Computed values

According to r2SCAN, Hf2Nb9Tc (P4/mmm) has a unit cell volume (12 atoms) of 218.8 Å³. At the PBEsol level, HfScAg8 (#83) shows a unit cell volume of 171.6 Å³, a number of atoms in the cell of 10 and a volume per atom of 17.16 Å³. At the r2SCAN level, Hf2ZrIn (I4/mmm) shows a unit cell volume (8 atoms) of 176.3 Å³. According to TM, SrAu2GeS2Se2 (#5) has a unit cell volume of 399.5 Å³, a number of atoms in the cell of 16 and a volume per atom of 24.97 Å³.